Simulation summary

crystal & theory & work of separation (WoS) [J/m2] & shortest nearest-neighbor distance across the interface [angstrom] & interface dipole [eV] \\
\hline
film of hexagonal Al5C3N (0001) on cubic ThO2 (111) & r²SCAN+rVV10 & 0.815 & 1.94 & 0.878 \\